Calculated properties

formula  symmetry  functional  remark  ΔE_f [eV per atom]
Ge6 Hf1 Mn6  P6/mmm  DFT-r2SCAN  -  -0.3
Au1 Bi1 Ca2  Fm-3m  r²SCAN+rVV10  -  -0.9
As1 P1 Zr4  Imma  DFT (LDA)  doubtful: it includes the strain energy of another functional's geometry  -1.0
NiGe2SiO7  P1  r²SCANh  -  -2.1
Mg1 Pd1 Pt4 Sb1  P4/mmm  DFT-HSE06  doubtful: it includes the strain energy of another functional's geometry  -0.7
La1 Pt2 Sc1 Zn1  I-4m2  SevenNet-0 (machine-learned potential)  -  -1.1
Zr8CoNi3  P422  DFT-PBEsol  -  -0.3
Ca1 Ni2 Ti1  P4/mmm  DFT-HSE06  doubtful: it includes the strain energy of another functional's geometry  -0.2
Gd1 Na1 O2  I41/amd  DFT-r2SCAN  -  -3.0
Ba1 In1 Ni1  C2/m  DFT-r2SCAN  -  -0.3
Cu1 Mg15  P-6m2  DFT-r2SCAN  -  0.0
Zn(C4H6N2)(HPO3)  P212121  r²SCAN+rVV10  -  -0.6
In1 Sc2 Te1  R-3m  RPA@r²SCAN  -  -0.7
Ir2 Nb1 Sr1 Ta1  I-4m2  DFT-r2SCAN  -  -0.5
Fe1 Pb1  P6/mmm  DFT-r2SCAN  -  0.3
Cu2 Ge1 Pt2  R-3m  DFT-r2SCAN  -  -0.2
Bi2 S1 Se2  Pnnm  DFT-r2SCAN  -  -0.4
KNdGeS4  P21  r²SCAN+rVV10  -  -1.5
Ag1 Al2 Ti1  P-6m2  BEEF-vdW  -  -0.2
Nb8 Ti1  I4/mmm  DFT-r2SCAN  -  0.0
Bi1 O6 Pb2 Y1  C2/m  DFT-r2SCAN  -  -1.8
Pa1 Rb3 S6 Sc2  C2/m  r²SCAN+rVV10  -  -1.9
Mn3 Nb1 Ta2  P-3m1  DFT-r2SCAN  -  -0.1
Ba2 O3 Zn1  Immm  DFT (LDA)  doubtful: it includes the strain energy of another functional's geometry  -2.3